{"compound": "monoclinic HgZr₂I₄", "space_group": "No. 12", "method": "r2SCAN+rVV10", "cell volume V [Å³]": 492.7, "number of atoms in the cell": 14}
{"compound": "In3AlGaPAs4", "space_group": "C2", "method": "PBEsol", "cell volume V [Å³]": 1014, "number of formula units Z": 4}
{"compound": "tetragonal MgLu₂O₄", "space_group": "No. 139", "method": "PBEsol", "cell volume V (Z = 2) [Å³]": 159.9}
{"compound": "rhombohedral ordered In₀.₅Al₀.₅Sb", "space_group": "No. 160", "method": "PBEsol", "cell volume V (hexagonal axes) [Å³]": 380.3, "number of atoms in the cell": 12}
{"compound": "CsCl-type ScAl", "method": "PBE", "cell volume V (2 atoms) [Å³]": 38.59}
{"compound": "monoclinic As₂SO₆", "space_group": "No. 15", "method": "r2SCAN", "remark": "doubtful: two programs disagree under PBEsol", "cell volume V [Å³]": 497.0, "number of formula units Z": 4}
{"compound": "CdMn3Te4", "space_group": "P-3m1", "method": "PBE", "cell volume V [Å³]": 199.4, "number of formula units Z": 1}
{"compound": "Sn2ZnTe3", "space_group": "P-3m1", "method": "PBE", "cell volume V (6 atoms) [Å³]": 177.7}
{"compound": "CoPt3Al4", "space_group": "R3", "method": "PBEsol", "cell volume V (hexagonal axes, 24 atoms) [Å³]": 332.3}
{"compound": "thortveitite (Sc2Si2O7)", "space_group": "C2/m", "method": "SevenNet-0 (machine-learned potential)", "cell volume V (Z = 2) [Å³]": 260.3}
{"compound": "hexagonal Ti₂RhPtSi₂", "space_group": "No. 187", "method": "MS-PBEl", "cell volume V (Z = 1) [Å³]": 85.56}
{"compound": "cubic MgIrLi₂", "space_group": "No. 216", "method": "mBEEF", "cell volume V [Å³]": 227.1, "number of formula units Z": 4}
{"compound": "monoclinic In₂AlGaN₄", "space_group": "No. 6", "method": "GFN1-xTB (tight binding)", "cell volume V [Å³]": 117.7, "number of formula units Z": 1, "volume per atom [Å³]": 14.71}
{"compound": "Rb2Na2MgZn3As4", "space_group": "Fmm2", "method": "r2SCAN", "cell volume V [Å³]": 1210, "number of formula units Z": 4}
{"compound": "cubic ZrAg₂In", "space_group": "No. 225", "method": "r2SCAN", "cell volume V [Å³]": 308.7, "number of formula units Z": 4}
{"compound": "tetragonal Zr₄TiCu", "space_group": "No. 123", "method": "r2SCAN", "cell volume V [Å³]": 121.8, "number of formula units Z": 1}